With strained cells' stresses (r2SCAN), we obtain for PbLa₂S₄ (space group I4̄2d) a longitudinal elastic constant supplied to AMSET of 108 GPa. With strained cells' stresses (r2SCAN), we obtain for Cu₃Au₃Ta₂Te₈ (space group R3m) (temperature: 600, bands: hse06, carriers: electrons, doping: 19) a longitudinal elastic constant supplied to AMSET of 57 GPa. Calculations on CuZn₂GaTe₄ (space group I4̄2m) with strained cells' stresses (r2SCAN) yield a longitudinal elastic constant supplied to AMSET of 88 GPa. With strained cells' stresses (r2SCAN+rVV10), we obtain for hexagonal antiperovskite Ba₃SbN (space group P6₃/mmc) a longitudinal elastic constant supplied to AMSET of 53 GPa. With strained cells' stresses (r2SCAN+rVV10), we obtain for In4Se3 (space group Pnnm) (temperature: 600, bands: hse06, carriers: electrons, doping: 19) a longitudinal elastic constant supplied to AMSET of 58 GPa.